Simulation summary

With EAM (force field), we obtain for hcp Re (space group P63/mmc) (-2.4% biaxial strain in the (0001) plane) an E_strained − E_unstrained of 41.39 meV per atom and a mean in-plane normal stress in the tension-positive convention of -19.40 GPa.

With VASP (PBEsol with hybrid band edges), we obtain for aluminum-doped 4H-SiC with a doping concentration of 10^17.8 cm⁻³, annealed at 1200 °C after growth at 2000 °C, an anion share of 1 and a hydrogen pressure of 10^−1 bar (remark: hydrogen from H2 or its compound with the anion, whichever gives it the lower chemical potential; in holes, at the solubility limit) a log10 of the doping limit in cm⁻³ of 17.69.

Calculations on NaHSO4 (space group P1) with DD-r²SCANH yield a calculated bandgap energy of 10.5 eV.

With PBE+D3(BJ), we obtain for a 2D sheet of tin platinum selenide SnPtSe4 (space group P2/m, #10) (2 layers) a cleavage energy of 0.5 J/m².

Calculations on intermetallic ZrIn (space group P4/nmm, #129) (on the lattice of ZrAg) with LDA yield a calculated bandgap energy of 0.0 eV.

Calculations on α-ZrSi (space group Pnma) with LDA yield a near-Fermi-level density of states (DOS, window half-width ≈ 0.2 eV) of 0.260 states/eV per atom.

Calculations on LiLaTi2O6 (space group R3) with HSE06 yield a calculated smallest direct gap of 5.41 eV.

With HSE06, we obtain for calcite-type GaBO3 (space group R-3c, #167) a calculated smallest direct gap of 6.26 eV.